MoPBr (P63mc, No. 186), nanosheet, 1-layer-thick film by PBE+D3(BJ) => cleavage energy 1.0 J/m2
BN (P-6m2, No. 187), nanosheet, 2-layer slab by rev-vdW-DF2 => cleavage energy 0.4 J/m2
As2Sb2SeTe5 (Pm, No. 6), nanosheet, 1-layer-thick film by PBE+D3(BJ) => cleavage energy 0.5 J/m2
1T-HfSe2 (P-3m1, No. 164), nanosheet, 5-layer slab by PET-OMAD-S+D3(BJ) (machine-learned potential) => cleavage energy 0.7 J/m2
Sb2OTe2 (C2/m), sheet, 1 layer by PBE+D3 => cleavage energy 0.4 J/m2
4H-SnSe2 (P63mc), sheet, 2 layers by PBE+D3(BJ) => cleavage energy 0.4 J/m2
Sb2Se3 (Pnma), sheet, 1 layer by PBE+D3(BJ) => cleavage energy 0.6 J/m2
WMoTe4 (Pmn21), sheet, 1 layer by DFT (LDA) (remark: doubtful: it includes the strain energy of another functional's geometry) => cleavage energy 0.2 J/m2
WS2 (P63/mmc), sheet, 4 layers by PBE+D3(BJ) => cleavage energy 0.6 J/m2
YCBr (C2/m, No. 12), nanosheet, 1-layer-thick film by PBE+D3(BJ) => cleavage energy 0.3 J/m2
MoTeSe (C2/m, No. 12), nanosheet, 1-layer-thick film by r2SCAN+D3(BJ) => cleavage energy 0.4 J/m2
Bi3Sb3Se4Te5 (Cm), sheet, 2 layers by PBE+D3(BJ) => cleavage energy 0.4 J/m2